First-principles data

| Formula | Symmetry | System | Method | Remark | Result |
|---|---|---|---|---|---|
| monoclinic ZrO2 | P21/c | F on O's site next to Ga on Zr's site | r²SCAN | the host may rearrange around F_O–Ga_Zr(+2) | transition level above valence band (+2/+1) -0.28 eV |
| zinc indium gallium oxide ZnInGaO4 | R3m, #160 | Ti(In) defect | HSE | further charges may be stable | transition level above valence band (+1/0) 3.00 eV; transition level below conduction band (+1/0) 0.03 eV |
| diamond (C) | - | Li(C) defect | r2SCAN with HSE06 band edges | - | transition level above valence band (0/-1) 2.44 eV; transition level below conduction band (0/-1) 2.86 eV; transition level above valence band (-1/-2) 3.45 eV; transition level below conduction band (-1/-2) 1.86 eV |
| orthorhombic MgSiN2 | Pna21 | Si on N's site, site 4a at 0.11 0.16 0.42 | HSE | further charges may be stable | transition level above valence band (+3/+2) 0.75 eV; transition level below conduction band (+3/+2) 4.78 eV; transition level above valence band (+2/+1) 1.27 eV; transition level below conduction band (+2/+1) 4.26 eV; transition level above valence band (+1/0) 1.87 eV; transition level below conduction band (+1/0) 3.67 eV |
| calcium gallium selenide CaGa2Se4 | Fddd, #70 | Ga(Se) defect, site multiplicity 32, Wyckoff letter h, frac. coords 0.0 0.09 0.25 | DD-RSH-CAM | further charges may be stable | transition level above valence band (-1/-2) 2.71 eV; transition level below conduction band (-1/-2) 0.82 eV; transition level above valence band (-2/-3) 3.50 eV; transition level below conduction band (-2/-3) 0.03 eV |
| PtSi3P2 | P1, #1 | H(i) defect | DD-RSH-CAM | - | transition level above valence band (+1/0) 0.79 eV; transition level below conduction band (+1/0) 0.01 eV |
| CuBSeS | Cc, #9 | V(S) defect | r2SCAN with HSE06 band edges | - | transition level above valence band (+2/0) 0.24 eV; transition level below conduction band (+2/0) 2.13 eV; transition level above valence band (0/-1) 1.21 eV; transition level below conduction band (0/-1) 1.16 eV; transition level above valence band (-1/-2) 1.86 eV; transition level below conduction band (-1/-2) 0.52 eV |
| zinc-blende CdTe | F-43m | Cd vacancy | r2SCAN+rVV10 with HSE06 band edges | - | transition level above valence band (-1/-2) 0.63 eV; transition level below conduction band (-1/-2) 0.95 eV |
| BaAl(BO3)F2 | P-62c | Al vacancy | r2SCAN with HSE06 band edges | - | transition level above valence band (+2/+1) 0.96 eV; transition level below conduction band (+2/+1) 7.35 eV |
| 2H-WSe2 | - | H(i)-V(W) | r²SCAN | - | transition level above valence band (+1/0) -0.15 eV; transition level above valence band (0/-1) 0.21 eV; transition level above valence band (-1/-2) 0.79 eV |
| beta-NaGaO2 | - | V(O) defect, on the 4a site, fractional coordinates 0.04, 0.59, 0.36 | DD-RSH-CAM | further charges may be stable | transition level above valence band (+2/0) 3.93 eV; transition level below conduction band (+2/0) 3.02 eV |
| wolframite-type MgWO4 | P2/c | Mg on W's site | DD-RSH-CAM | - | transition level above valence band (-2/-4) 4.78 eV; transition level below conduction band (-2/-4) 1.38 eV |
| orthorhombic As2O5 | - | Mo(As) defect, on the 4a site, fractional coordinates 0.12, 0.65, 0.9 | r2SCAN with HSE06 band edges | - | transition level above valence band (+1/0) 2.70 eV; transition level below conduction band (+1/0) 1.07 eV |
| NaSmSe2 | R-3m | Tb on Na's site | r2SCAN+rVV10 with HSE06 band edges | further charges may be stable; 4f levels left out | transition level above valence band (+2/+1) 2.40 eV; transition level below conduction band (+2/+1) 0.14 eV; transition level above valence band (+1/0) 2.50 eV; transition level below conduction band (+1/0) 0.04 eV |
| CuGaTeSe | Cc, #9 | N(Se) defect | r2SCAN+rVV10 with HSE06 band edges | - | transition level above valence band (0/-1) 0.04 eV; transition level below conduction band (0/-1) 1.32 eV |
| Tb3Cu3Sb4 | I-43d | O on Sb's site | r2SCAN with HSE06 band edges | 4f levels left out | transition level above valence band (+1/0) 0.20 eV; transition level below conduction band (+1/0) 0.38 eV |